Calculated properties

r2SCAN gives Al7Cu5Y (Imm2, orthorhombic) a total spin moment of 0.00 μB/formula unit.
r2SCAN gives Ce2LiKO5 (I4/mcm, tetragonal) a total spin moment of 0.00 μB/formula unit.
r²SCAN+rVV10 predicts that Ac2TiSeS4 (P21) has a total spin moment of 0.00 μB/formula unit.
r2SCAN gives Mn2Na3P3 (P2_1/c, monoclinic) a total spin moment of 0.00 μB/formula unit.